Simulation summary

compound & space group & case & method & harmonic vibrational heat capacity at 298 K calculated with r2SCAN [J/(mol K)] \\
\hline
tetragonal ordered Na$_{0.25}$Li$_{0.75}$Cl & I$\bar{4}$2m & - & r2SCAN, harmonic, at constant volume & 45.0 \\
tetragonal Ga$_{8}$RhTi$_{2}$ & P4/mmm & - & r2SCAN, harmonic, at constant volume & 261 \\
monoclinic TlLi$_{3}$Cl$_{6}$ & C2/m & - & r2SCAN+rVV10, harmonic, at constant volume & 233 \\
Pd3W4S14 & P312 & - & r2SCAN+rVV10, harmonic, at constant volume & 449 \\
rhombohedral V$_{2}$ZrH$_{3}$ & R$\bar{3}$m & element: H & r2SCAN, harmonic, at constant volume & 74.4 \\
stannite Cu2HgSnSe4 & I-42m & element: Cu & r2SCAN, harmonic, at constant volume & 192.0 \\
K2SnF6 & P31c & - & r2SCAN, harmonic, at constant volume & 195.3 \\
cubic Tc$_{2}$MoGe & Fm$\bar{3}$m & at: X & r2SCAN, harmonic, at constant volume & 94.0 \\